## CoNi2Pt8 [C2/m]
r2SCAN results
plasma frequency: 3.93 eV
rms Fermi velocity: 2.98 ×10⁵ m/s
resistivity times mean free path: 11.4 ×10⁻¹⁶ Ω m²
lowest plasma frequency: 3.51 eV
highest plasma frequency: 4.19 eV
resistivity times mean free path along best axis: 9.05 ×10⁻¹⁶ Ω m²

## Mg2Rh5SnB2 [P4/mbm, No. 127]
r2SCAN results
plasma frequency: 2.73 eV
rms Fermi velocity: 4.28 ×10⁵ m/s
resistivity times mean free path: 31.8 ×10⁻¹⁶ Ω m²
lowest plasma frequency: 2.45 eV
highest plasma frequency: 3.20 eV
resistivity times mean free path along best axis: 23.6 ×10⁻¹⁶ Ω m²

## La8Sb4AsTe3 [R-3m]
r2SCAN+rVV10 results
plasma frequency: 3.54 eV
rms Fermi velocity: 6.59 ×10⁵ m/s
resistivity times mean free path: 26.4 ×10⁻¹⁶ Ω m²
lowest plasma frequency: 3.52 eV
highest plasma frequency: 3.56 eV
resistivity times mean free path along best axis: 26.3 ×10⁻¹⁶ Ω m²

## LaY4Al2 [R-3m]
r2SCAN results
plasma frequency: 2.17 eV
rms Fermi velocity: 2.59 ×10⁵ m/s
resistivity times mean free path: 29.0 ×10⁻¹⁶ Ω m²
lowest plasma frequency: 1.90 eV
highest plasma frequency: 2.29 eV
resistivity times mean free path along best axis: 26.2 ×10⁻¹⁶ Ω m²